Simulation summary

compound, symmetry, theory, result
La3AgGeS7, P63, HSE06, unit cell volume (Z = 2) 557.0 Å³
Cu1 K4 Rb1 Sb2, #166, PBEsol, cell volume V (hexagonal axes) 846.5 Å³; number of atoms in the cell 24
In3 O6 W1, #2, r2SCAN+U, cell volume V 253.0 Å³; number of formula units Z 2
Fr2DyAgCl6, Fm-3m, r2SCAN+rVV10, unit cell volume (Z = 4) 1214 Å³